Calculations on Rb2KVO4 in P21/m, monoclinic with DFT-r2SCAN yield a magnetic moment of 0.00 μB/formula unit.